Calculated properties

Q: What does DFT-r2SCAN give for BiAlF6 (R-3)?
A: The energy above hull is 52 meV/atom, the cohesive energy is 4.58 eV/atom, the density is 5.25 g/cm³ and the formation energy with spin-orbit coupling is -3.110 eV/atom.

Task: estimate the DFT-r2SCAN result for monoclinic Li3Rh2IrO6 (C2/m).
Answer: energy above hull 53 meV/atom, cohesive energy 4.66 eV/atom, density 7.47 g/cm³ and formation energy with spin-orbit coupling -1.353 eV/atom

Q: What does DFT-r2SCAN give for orthorhombic SrNp(PO4)2 (Cmce)?
A: The energy above hull is 0.0 meV/atom, the cohesive energy is 6.03 eV/atom, the density is 5.45 g/cm³ and the formation energy with spin-orbit coupling is -3.063 eV/atom.

Q: What does DFT-r2SCAN give for K2MgCuH5 (Cmc21)?
A: The energy above hull is 74 meV/atom, the cohesive energy is 2.32 eV/atom and the density is 2.17 g/cm³.

Task: estimate the r2SCAN+rVV10 result for RuSiON5H12F7 (Pc).
Answer: energy above hull 44 meV/atom, cohesive energy 4.04 eV/atom and density 2.54 g/cm³

Task: estimate the r2SCAN+rVV10 result for monoclinic C12H8BrFO (Cc).
Answer: energy above hull 252 meV/atom, cohesive energy 5.19 eV/atom and density 1.80 g/cm³

Q: What does DFT-r2SCAN give for LiInP2O7 (P21)?
A: The energy above hull is 0.0 meV/atom, the cohesive energy is 5.15 eV/atom and the density is 3.53 g/cm³.
In the lab, it shows a density of 3.58 g/cm³ (monoclinic, calculated from lattice parameters).

Q: What does DFT-r2SCAN give for tetragonal SrY2PdO5 (P4/mbm)?
A: The energy above hull is 56 meV/atom, the cohesive energy is 6.08 eV/atom and the density is 6.21 g/cm³.